[r²SCAN+rVV10] bismuth gallium selenide BiGaSe3 (P21/m, no. 11) (remark: elastically unstable): elastic stiffness C44 = 7.0 GPa, elastic stiffness C55 = 4.2 GPa, elastic stiffness C66 = -3.1 GPa, elastic stiffness C15 = 1.0 GPa, elastic stiffness C25 = -2.6 GPa, elastic stiffness C35 = -0.2 GPa
[r²SCAN] strontium platinum germanide Sr2Pt3Ge (R-3m, no. 166): 5d-projected electron count per Pt site in the occupied bands = 9.2, EF-referenced center of mass of the occupied Pt 5d partial DOS = -3.35 eV, 4s-projected electron count per Ge site in the occupied bands = 1.6, EF-referenced center of mass of the occupied Ge 4s partial DOS = -9.01 eV, 4p-projected electron count per Ge site in the occupied bands = 3.2, EF-referenced center of mass of the occupied Ge 4p partial DOS = -3.62 eV
[GGA-PBEsol] Co2Si2Ge (P-3m1): cell volume per atom = 12 Å^3/atom
[r²SCAN] GaP(001)/WSi2 interface: specific interfacial energy = 1.85 J m⁻²
[r²SCAN] RbZnP3O9 (R32, no. 155): energy spacing of the two uppermost valence bands = 0.00 eV
[r²SCAN] L21 Fe2NbAl: F_vib including zero-point energy at 50 K = 49 meV per atom, F_vib including zero-point energy at 100 K = 48 meV per atom, F_vib including zero-point energy at 200 K = 39 meV per atom, F_vib including zero-point energy at 298 K = 20 meV per atom, F_vib including zero-point energy at 600 K = -76 meV per atom, F_vib including zero-point energy at 1000 K = -261 meV per atom
[r²SCAN+rVV10] C4H7AgN2O3 (C2221, no. 20): heat of formation = -0.5 eV/atom
[r²SCAN] Sr-Pd-Au compound Sr2PdAu2 (C2/m, no. 12): reflectance at 450 nm = 39 %, reflectance at 550 nm = 43 %, reflectance at 633 nm = 45 %, reflectance at 650 nm = 45 %
[r²SCAN+rVV10] potassium neodymium terbium sulfide K3NdTb2S6 (C2/m, no. 12): energy spacing of the two uppermost valence bands = 0.00 eV
[r²SCAN+rVV10] MoSi2(001)/BaWO4(001) interface: shortest distance across the interface = 1.67 Å, interface dipole potential step ΔV = 1.28 eV
[r²SCAN with HSE06 band edges] V3Pt on N-terminated diamond(001) (remark: this method failed its lab check): Schottky barrier Φn = 2.96 eV, Schottky barrier Φp = 2.34 eV
[r²SCAN+U] magnesium vanadium oxide Mg2V3O8 (C2/m, no. 12): mh* (∥ b) = 3.0 mₑ, hole effective mass perpendicular to the ab plane = 8.1 mₑ, mh* (∥ a) = 13 mₑ
[r²SCAN] amorphous Ge28Sb5Se43Te24 (remark: a learned potential made the glass): dielectric constant κ (static) = 14.411
[r²SCAN+rVV10] strontium arsenide Sr3As4 (Fdd2, no. 43), temp. 600 K: κL along a = 1.1 W/m-K, κL,b = 0.94 W/m-K, κL along c = 0.98 W/m-K
[r²SCAN] Ca2Fe2Si2N (C2/m, no. 12): largest sphere-integrated spin magnetic moment = 2.05 μ_B
[r²SCAN with HSE06 band edges] β-TaON (P21/c), interstitial Ta, in the growth that favours it most (remark: further charges may be stable): defect formation energy E^f for a mid-gap Fermi level = 2.79 eV
[r²SCAN+U] barium gadolinium iron oxide BaGdFe2O5 (Pmma, no. 51), temp. 300 K: phonon frequency below which 50% of the heat is carried = 54 cm^-1, phonon frequency below which 90% of the heat is carried = 264 cm^-1
[GGA-PBEsol] W3NbGeSi7 (P4mm, no. 99): frequency of the lowest Γ-point optical mode (negative values denote imaginary frequencies) = 90.04 cm^-1, ab-plane electron-phonon resistivity at 300 K = 16.64 uOhm cm, ρc (phonon-limited, 300 K) = 33.10 uOhm cm, electron-phonon coupling constant λ = 0.182, electron MFP at 300 K = 16.66 nm
[r²SCAN+U] Na2NiF4 (Pbca): heat of formation = -2.7 eV/atom
[PET-MAD-S 1.6 (machine-learned potential)] Sr2CdSb2 (Cmc21), +1% uniaxial strain along [001]: frequency of the lowest Γ-point optical mode (negative values denote imaginary frequencies) = 50.29 cm^-1
[SevenNet-l3i5 (machine-learned potential)] barium lead oxide Ba2PbO4 (Pbam, no. 55) (remark: without LO-TO splitting): highest phonon wavenumber at q = 0 (without LO–TO splitting) = 482 cm^-1
[HSE] double perovskite La2MgTiO6, La vacancy defect (remark: further charges may be stable): (+3/+2) level relative to the valence band maximum = 0.13 eV, (+3/+2) level's depth below the conduction band minimum = 4.81 eV, (+2/+1) level relative to the valence band maximum = 0.84 eV, (+2/+1) level's depth below the conduction band minimum = 4.10 eV, (+1/-3) level relative to the valence band maximum = 1.22 eV, (+1/-3) level's depth below the conduction band minimum = 3.72 eV
[r²SCAN] Ta3Mo3C (P4/nmm): cell volume per atom = 15 Å^3/atom
[r²SCAN+rVV10] ZnSnSb2(110) on top of HgCdTe2(112) [zincblende (110)], fit 4 (remark: not checked against measurements): valence band step from HgCdTe2 to ZnSnSb2 = 0.37 eV, conduction band step from HgCdTe2 to ZnSnSb2 = 0.37 eV